SevenNet-0 (machine-learned potential) run on HfWO₄ (space group I4̄m2, tetragonal) (remark: doubtful: it relaxed to a cell whose proportions differ from the given one's by over 8%) finished: volume of the conventional unit cell (12 atoms) = 169.1 Å³
r2SCAN run on BaTeS₂ (space group P4̄2₁m, tetragonal) finished: unit cell volume = 220.7 Å³, number of formula units Z = 2
PET-OMAD-S (machine-learned potential) run on cadmium metatantalate (space group C2/m, monoclinic) finished: volume of the conventional unit cell (18 atoms) = 238.9 Å³
r2SCAN run on BaSrZrO₄ (space group P1̄, triclinic) finished: unit cell volume (56 atoms) = 902.2 Å³, volume per atom = 16.11 Å³
PBEsol run on SrZrPd₂ (space group P4/mmm, tetragonal) finished: cell volume V = 85.61 Å³, number of formula units Z = 1
r2SCAN+rVV10 run on AgHgSI (space group P212121) finished: unit cell volume (Z = 4) = 461.1 Å³, volume per atom = 28.82 Å³
TPSS run on titanium digermanide (space group Pnma, orthorhombic) finished: cell volume V = 195.6 Å³, number of formula units Z = 4
PBE run on corundum-type gallium oxide finished: unit cell volume (hexagonal axes) = 306.6 Å³, number of formula units Z = 6
HSE06 run on Ra2MgH2O2 (space group I4/mmm) finished: unit cell volume (14 atoms) = 249.5 Å³
PBEsol run on CFTSe (space group I4̄2m, tetragonal) finished: unit cell volume (Z = 2) = 356.6 Å³
r2SCAN+U run on BiMnHfO₅ (space group Pbam, orthorhombic) finished: volume of the unit cell (32 atoms) = 420.8 Å³
r2SCAN run on FeCuSb₂ (space group P3̄m1, trigonal) finished: unit cell volume (4 atoms) = 77.28 Å³